DFT results

Formula  Space group  Functional  Remark  Result
VFeCoSi  F$\bar{4}$3m  DFT-LDA  -  cell volume 170.3 Å³; number of formula units Z 4
Nd2Mg3Te5  P3m1  r2SCAN+rVV10  -  unit cell volume (Z = 1) 329.2 Å³; volume per atom 32.92 Å³
α-magnesium dihydride  P4$_{2}$/mnm  rVV10  -  volume of the conventional unit cell 60.90 Å³; number of atoms in the cell 6
PbCaSn$_{2}$O$_{6}$  P4/mmm  SCAN+rVV10  -  cell volume V 131.9 Å³; number of atoms in the cell 10
SnMoGe$_{2}$  Pmc2$_{1}$  GGA-PBEsol  -  unit cell volume 160.5 Å³; number of formula units Z 2
NbCo$_{3}$NiAg  R3m  GGA-PBEsol  -  conventional cell volume (hexagonal axes, 18 atoms) 219.1 Å³
Ba$_{2}$ZrPbO$_{6}$  P4/mmm  PET-OMat-S (machine-learned potential)  -  unit cell volume 157.6 Å³; number of atoms in the cell 10
Sr2NbN3  C2/c  PET-MAD-S 1.6 (machine-learned potential)  -  conventional cell volume (48 atoms) 846.8 Å³; volume per atom 17.64 Å³
Co2Pd3Ni  P3m1  GGA-PBEsol  -  unit cell volume (Z = 1) 76.20 Å³
SrHfO3  R-3  GGA-PBEsol  -  volume of the unit cell (hexagonal axes, 30 atoms) 436.9 Å³
cobalt disilicide  I4/mcm  HSE  -  unit-cell volume 140.2 Å³; number of formula units Z 4; volume per atom 11.68 Å³
Rb$_{3}$SbCl$_{6}$  P2$_{1}$/c  r2SCAN+rVV10  -  cell volume (Z = 2) 663.4 Å³; volume per atom 33.17 Å³
hexagonal YGaO$_{3}$  P6$_{3}$cm  r²SCAN  -  conventional cell volume (Z = 6) 368.7 Å³
Heusler YPd$_{2}$Bi  -  r²SCAN  -  cell volume 327.5 Å³; number of formula units Z 4
Ti5Nb4Al  P4/mmm  HSE  doubtful: it relaxed to a cell whose proportions differ from the given one's by over 8%  cell volume V (Z = 1) 172.5 Å³
Mg15BeW8O40  Cm  r2SCANh  -  unit cell volume (128 atoms) 1503 Å³; volume per atom 11.74 Å³